As2 Ru3 Sc3 Si1 (P-62m) | r2SCAN | mean atomic volume 16 Å3/atom
Na(110) bonded to Ti-terminated Ti2GaC(0001) | r²SCAN+rVV10 | ideal work of separation 1.41 J/m^2 | adhesion energy W_ad (capped at twice the metal's surface energy) 0.53 J/m^2 | θ_c 0 deg | interfacial distance 2.91 Å
Ni4 P2 Tb1 (P42/mnm) | r2SCAN | terbium 5d occupation number per atom 2.5 | nickel 3d occupation number per atom 8.8 | occupied Ni 3d band centre relative to E_F -2.15 eV | phosphorus 3p occupation number per atom 3.8 | occupied P 3p band centre relative to E_F -4.97 eV
Y2PdPt (P4/mmm) | r2SCAN | yttrium 4d density of states at the Fermi energy per eV per yttrium atom 0.59 | palladium 4d density of states at the Fermi energy per eV per palladium atom 0.18 | platinum 5d density of states at the Fermi energy per eV per platinum atom 0.20
Fe1 Mo2 Pt9 (P4/mmm) | PBEsol (remark: doubtful) | formation energy from the elements -0.2 eV/atom
P1 S4 Y1 (I41/acd) | r2SCAN | energy above hull (E_hull) 0.0 meV per atom | cohesive energy 4.44 eV/atom | volumetric mass density 2.99 g/cm3
Cl1 Cs1 F6 (R-3) | LDA | formation energy from the elements -1.6 eV/atom
C3 Nb2 Ta3 V1 (P3m1) | PBEsol (remark: without LO-TO splitting) | ω_max(Γ) 662 cm^-1